Ag2HfTi2S6 in P-31m / r2SCAN meta-GGA / energy above the hull (EAH) 65 meV atom⁻¹ / atomisation energy per atom 4.81 eV/atom / crystallographic density D_x 5.30 g cm⁻³ / energy of formation including the spin-orbit interaction -1.245 eV/atom
CdNpVO6 in C2/c / r2SCAN meta-GGA / energy above the hull (EAH) 77 meV atom⁻¹ / atomisation energy per atom 5.56 eV/atom / crystallographic density D_x 6.43 g cm⁻³ / energy of formation including the spin-orbit interaction -2.545 eV/atom
Li3PaI7 in Cm / r²SCAN+rVV10 / energy above the hull (EAH) 82 meV atom⁻¹ / atomisation energy per atom 3.19 eV/atom / crystallographic density D_x 4.24 g cm⁻³ / energy of formation including the spin-orbit interaction -1.186 eV/atom
C16H13ClN2S in P-1 / r²SCAN+rVV10 / energy above the hull (EAH) 253 meV atom⁻¹ / atomisation energy per atom 5.07 eV/atom / crystallographic density D_x 1.50 g cm⁻³
BeNiPdO4 in Imma / r²SCAN+U / energy above the hull (EAH) 101 meV atom⁻¹ / crystallographic density D_x 6.07 g cm⁻³
C5H7FO4 in P2_1/c / r²SCAN+rVV10 / energy above the hull (EAH) 251 meV atom⁻¹ / atomisation energy per atom 4.60 eV/atom / crystallographic density D_x 1.73 g cm⁻³
C6H11NO2 in P21/c / r²SCAN+rVV10 / energy above the hull (EAH) 103 meV atom⁻¹ / atomisation energy per atom 4.48 eV/atom / crystallographic density D_x 1.39 g cm⁻³
LaAg2PuO2Te2 in P4mm / r2SCAN meta-GGA / energy above the hull (EAH) 10 meV atom⁻¹ / atomisation energy per atom 4.87 eV/atom / crystallographic density D_x 8.42 g cm⁻³ / energy of formation including the spin-orbit interaction -1.965 eV/atom
KFe(SeO4)2 in R-3 / r²SCAN+U / energy above the hull (EAH) 6 meV atom⁻¹ / crystallographic density D_x 3.61 g cm⁻³
CoBO3 in R-3c / r²SCAN+U / energy above the hull (EAH) 49 meV atom⁻¹ / crystallographic density D_x 4.99 g cm⁻³
β-distrontium silicate in P2_1/c / r2SCAN meta-GGA / energy above the hull (EAH) 0.0 meV atom⁻¹ / atomisation energy per atom 6.10 eV/atom / crystallographic density D_x 4.54 g cm⁻³ [experimental value: Sr2SiO4 (orthorhombic, Pnma): density = 4.5 g/cm³ (298 K)]
C3H7MnNO6 in Pna2_1 / r²SCAN+U+rVV10 / energy above the hull (EAH) 102 meV atom⁻¹ / crystallographic density D_x 2.06 g cm⁻³
RbCuIn2Br8 in R-3 / r²SCAN+rVV10 / energy above the hull (EAH) 58 meV atom⁻¹ / atomisation energy per atom 2.86 eV/atom / crystallographic density D_x 4.54 g cm⁻³
Tl6MnTaS8 in P-43m / r²SCAN+rVV10 / energy above the hull (EAH) 46 meV atom⁻¹ / atomisation energy per atom 3.78 eV/atom / crystallographic density D_x 6.59 g cm⁻³ / energy of formation including the spin-orbit interaction -0.562 eV/atom
Ra3Ti2O7 in I4/mmm / r2SCAN meta-GGA / energy above the hull (EAH) 38 meV atom⁻¹ / atomisation energy per atom 6.00 eV/atom / crystallographic density D_x 8.12 g cm⁻³ / energy of formation including the spin-orbit interaction -3.194 eV/atom
KP4N7 in Pmn2_1 / r2SCAN meta-GGA / energy above the hull (EAH) 0.0 meV atom⁻¹ / atomisation energy per atom 4.64 eV/atom / crystallographic density D_x 3.08 g cm⁻³
C9H16Cl2NO8Pr in P-1 / r²SCAN+rVV10 (remark: 4f levels left out) / energy above the hull (EAH) 125 meV atom⁻¹ / crystallographic density D_x 2.14 g cm⁻³
Rb2NaVCl6 in Fm-3m / r²SCAN+U+rVV10 / energy above the hull (EAH) 0.0 meV atom⁻¹ / crystallographic density D_x 2.94 g cm⁻³
CsTaPS6 in P2_1/c / r²SCAN+rVV10 / energy above the hull (EAH) 0.0 meV atom⁻¹ / atomisation energy per atom 4.37 eV/atom / crystallographic density D_x 3.79 g cm⁻³ / energy of formation including the spin-orbit interaction -0.913 eV/atom
Tl2NiAsF6 in P-1 / r²SCAN+U / energy above the hull (EAH) 171 meV atom⁻¹ / crystallographic density D_x 6.65 g cm⁻³ / energy of formation including the spin-orbit interaction -1.881 eV/atom
AgAlSi3O8 in P-1 / r2SCAN meta-GGA / energy above the hull (EAH) 16 meV atom⁻¹ / atomisation energy per atom 6.07 eV/atom / crystallographic density D_x 3.40 g cm⁻³
K2Mn3Cl8 in R-3m / r²SCAN+U+rVV10 / energy above the hull (EAH) 29 meV atom⁻¹ / crystallographic density D_x 2.52 g cm⁻³
C14H7N4O12Rb in P-1 / r²SCAN+rVV10 / energy above the hull (EAH) 505 meV atom⁻¹ / atomisation energy per atom 5.06 eV/atom / crystallographic density D_x 2.00 g cm⁻³
Gd3Au3Sb4 in I-43d / r²SCAN+rVV10 / energy above the hull (EAH) 0.0 meV atom⁻¹ / atomisation energy per atom 4.48 eV/atom / crystallographic density D_x 10.59 g cm⁻³ / energy of formation including the spin-orbit interaction -0.950 eV/atom